With DFT (r2SCAN), we obtain for PdTe5 in P2/m a volume of 29.6 Å³/atom. Calculations on Sc2S3-type Lu₂Se₃ with DFT (r2SCAN) yield a shear modulus of 33 GPa and a Young's modulus of 80 GPa. With r2SCAN+rVV10, we obtain for Pa₃Sb₅Th in P6₃/mcm a density of 10.31 g/cm³, an energy above competing phases of 87 meV/atom, a cohesive energy of 5.22 eV/atom and a states at Fermi level of 0.68 per eV per atom. Calculations on GaAl2PAs2 in I-4m2 with DFT (r2SCAN) (remark: doubtful) yield a mean electron mass of 0.34 m_e. With DFT (PBEsol), we obtain for an AgPt₂Zn(110) slab in P4/mmm (6.1-Å-thick slab) (remark: doubtful: it includes the strain energy of another functional's geometry) a surface energy of 1.82 J/m2. Calculations on TlMnSe2 in R-3m with DFT (r2SCAN) yield a volume of 23.9 Å³/atom. With hybrid DFT (HSE06), we obtain for SeTe₂Y₂ in R-3m a calculated least direct gap of 2.00 eV. With r2SCANh, we obtain for PbBi2O4Br2 in I4/mmm a volume of 18.7 Å³/atom.